## Zr5CN4 (space group R-3m)
r2SCAN results
Zr 4d contribution to N(EF) in states per eV per Zr atom: 0.46
C 2p contribution to N(EF) in states per eV per C atom: 0.12
N 2p contribution to N(EF) in states per eV per N atom: 0.11